Calculated properties

crystal	symmetry	functional	result
tetragonal WSi2	I4/mmm, #139	PBEsol	conventional cell volume 80.10 Å³; number of formula units Z 2
La6UO12	R-3	MACE-MPA-0 (machine-learned potential)	volume of the conventional unit cell (hexagonal axes) 959.2 Å³; number of formula units Z 3
Ag3 Ir1	Cmmm, #65	r²SCAN	volume of the unit cell 130.0 Å³; number of atoms in the cell 8
WC-type MoN	-	PBE	cell volume V 20.32 Å³; number of formula units Z 1
Ge2 Mg1 O6 Zn1	R3, #146	SevenNet-l3i5 (machine-learned potential)	unit cell volume (hexagonal axes) 306.7 Å³; number of atoms in the cell 30
Al1 In1 N2	P-6m2, #187	LDA	cell volume 68.12 Å³; number of formula units Z 1; volume per atom 17.03 Å³
rock-salt BaO	Fm-3m	PBE	unit cell volume (Z = 4) 173.0 Å³; volume per atom 21.63 Å³
Mg4Cl3FAt4	I-42m	PET-MAD-S 1.6+D3(BJ) (machine-learned potential)	unit-cell volume (24 atoms) 656.6 Å³
Ag1 Co3 Ru3	I4mm, #107	PBEsol	unit cell volume (Z = 2) 176.2 Å³; volume per atom 12.59 Å³
Li1 Na2	P-3m1, #164	PBEsol	unit cell volume (Z = 2) 185.2 Å³
Be8 Mg7 P32 Ru1 Si16	P1, #1	r²SCAN	volume of the conventional unit cell (Z = 1) 1191 Å³; volume per atom 18.61 Å³
tungstenite (WS2)	P6_3/mmc, #194	LDA	cell volume V (Z = 2) 102.6 Å³
O6 Si2 Sn1	C222, #21	PBEsol	volume of the conventional unit cell 294.2 Å³; number of formula units Z 2; volume per atom 16.34 Å³
O4 Sb1 Sc1	I4_1md, #109	r²SCAN	unit-cell volume 284.4 Å³; number of atoms in the cell 24
Tl3PmCl6	P21/c	r2SCAN+rVV10	unit cell volume 626.2 Å³; number of atoms in the cell 20; volume per atom 31.31 Å³
YCo2P2	I4/mmm	r²SCAN	conventional cell volume (Z = 2) 137.6 Å³; volume per atom 13.76 Å³